DFT results

r2SCAN+rVV10 predicts that C16H22F4I2N2 (space group P-1) has a H–N nearest-neighbor distance of 1.02 angstrom, a C–H nearest-neighbor distance of 1.09 angstrom, a C–F nearest-neighbor distance of 1.34 angstrom, a closest C–C contact distance of 1.38 angstrom and a C–I nearest-neighbor distance of 2.12 angstrom.